crystal & symmetry & theory & width of hyperbolic range [eV] & mean interband ε2 from 800 to 2500 nm \\
\hline
orthorhombic La$_2$YTe$_3$ & Immm, no. 71 & r²SCAN+rVV10 & 0.00 & 4.1 \\
Ca2PdGa3 & Fmmm & r2SCAN & 0.00 & 24 \\